{"formula": "Ta₂Nb₇", "sg": "C2/m", "xc": "PET-OMAD-S (machine-learned potential)", "conventional cell volume [Å³]": 316.4, "number of atoms in the cell": 18, "volume per atom [Å³]": 17.58}
{"formula": "MnFe", "sg": "Cmcm", "xc": "MACE-MPA-0 (machine-learned potential)", "unit cell volume [Å³]": 168.1, "number of atoms in the cell": 16, "volume per atom [Å³]": 10.51}
{"formula": "RhTaO₄", "sg": "P2/c", "xc": "GGA-PBEsol", "volume of the unit cell [Å³]": 130.6, "number of atoms in the cell": 12, "volume per atom [Å³]": 10.88}
{"formula": "TiNbCu₂", "sg": "Pmmm", "xc": "PET-OMat-S (machine-learned potential)", "unit cell volume [Å³]": 58.84, "number of atoms in the cell": 4}
{"formula": "Fe₆NiPt", "sg": "P4/mmm", "xc": "EAM (force field)", "unit cell volume [Å³]": 92.24, "number of formula units Z": 1}
{"formula": "RuGa₂", "sg": "I4/mmm", "xc": "r²SCAN", "unit cell volume [Å³]": 83.91, "number of atoms in the cell": 6}
{"formula": "Sb₂Te₃ (antimony tritelluride)", "sg": "R-3m", "xc": "r²SCAN+D3(BJ)", "cell volume (hexagonal axes) [Å³]": 943.8, "number of formula units Z": 6}
{"formula": "Mg₄Pt₂Ag₃", "sg": "C2/m", "xc": "r²SCAN", "unit cell volume [Å³]": 302.0, "number of formula units Z": 2, "volume per atom [Å³]": 16.78}